Calculations on Rb16MnFe15F48 (space group Fmmm) with r²SCAN+U yield a net magnetic moment of 1.00 μB per formula unit.
Calculations on BaFeO<sub>4</sub> (space group Pnma, #62) with r²SCAN+U yield a net magnetic moment of 0.00 μB per formula unit.
With optB88-vdW, we obtain for HfTiFe<sub>4</sub> (space group P-3m1, #164) (remark: doubtful) a net magnetic moment of 5.89 μB per formula unit.
With LDA+U, we obtain for MgNiGaO<sub>4</sub> (space group Imma, #74) (remark: another spin order may be lower) a net magnetic moment of 1.00 μB per formula unit.
Calculations on InAsS<sub>4</sub> (space group P2/m, #10) with r²SCAN+rVV10 yield a net magnetic moment of 0.00 μB per formula unit.
With r²SCAN+rVV10, we obtain for CsAsO<sub>2</sub> (space group P2<sub>1</sub>, #4) a net magnetic moment of 0.00 μB per formula unit.
Calculations on LaFeO<sub>3</sub> (space group R-3c, #167) with LDA+SOC (remark: other calculations of this phase find no net moment) yield a net magnetic moment of 2.63 μB per formula unit.
Calculations on Cs<sub>3</sub>RbCd<sub>2</sub>F<sub>9</sub> (space group P-3m1, #164) with r2SCAN yield a net magnetic moment of 1.00 μB per formula unit.
Calculations on FeNi<sub>14</sub>Sb (space group P4/mmm, #123) with r2SCAN yield a net magnetic moment of 11.83 μB per formula unit.
Calculations on PdNi2Al (space group P4/mmm) with v2-sregTM (remark: another spin order may be lower) yield a net magnetic moment of 0.77 μB per formula unit.
Calculations on CoPt<sub>3</sub>Al<sub>2</sub> (space group P4mm, #99) with PBEsol (remark: doubtful; another spin order may be lower) yield a net magnetic moment of 0.53 μB per formula unit.
With PBE, we obtain for LiAgAl<sub>2</sub>S<sub>4</sub> (space group I-4, #82) a net magnetic moment of 0.00 μB per formula unit.
Calculations on Ba<sub>2</sub>CuIrO<sub>6</sub> (space group I4/m, #87) with r2SCAN yield a net magnetic moment of 0.00 μB per formula unit.
With r2SCAN, we obtain for Mn6Cu2CO (space group P4/mmm) (remark: another spin order may be lower) a net magnetic moment of 20.58 μB per formula unit.
With r2SCAN, we obtain for Ti<sub>5</sub>Pt<sub>6</sub>Al (space group Cmmm, #65) a net magnetic moment of 0.76 μB per formula unit.
With r²SCAN+rVV10, we obtain for RbHgBr<sub>3</sub> (space group P4/mmm, #123) a net magnetic moment of 0.00 μB per formula unit.
Calculations on CsCl-type MnNi with r2SCAN yield a net magnetic moment of 4.79 μB per formula unit.
Calculations on GeRhF6 (space group R-3) with PBEsol (remark: another spin order may be lower) yield a net magnetic moment of 1.00 μB per formula unit.
With r2SCAN, we obtain for thallium tin triiodide (space group Imma) a net magnetic moment of 0.00 μB per formula unit.
With r²SCAN+rVV10, we obtain for AgHgSBr (space group P212121) a net magnetic moment of 0.00 μB per formula unit.
Calculations on Sr(ClO<sub>2</sub>)<sub>2</sub> (space group Ccce, #68) with r²SCAN+rVV10 yield a net magnetic moment of 0.00 μB per formula unit.
With r2SCAN, we obtain for alpha-Zn<sub>3</sub>P<sub>2</sub> (space group P4<sub>2</sub>/nmc, #137) a net magnetic moment of 0.00 μB per formula unit.
Calculations on Be<sub>15</sub>MnS<sub>16</sub> (space group I-43m, #217) with r2SCAN (remark: the magnetic order is undecided) yield a net magnetic moment of 5.00 μB per formula unit.
Calculations on RbCaAs (space group P4/nmm, #129) with r²SCAN+rVV10 yield a net magnetic moment of 0.00 μB per formula unit.